DFT results

Within r²SCAN with spin–orbit coupling, VMnB3 [Cmcm, orthorhombic] is found to have an orbital moments (spins along c, V) of -0.004 μB and an orbital moments (spins along a, V) of -0.006 μB.
FeCo4Al [C2/m, monoclinic] was studied in r²SCAN with spin–orbit coupling, where its orbital moments (spins along b, Al) equals -0.003 μB.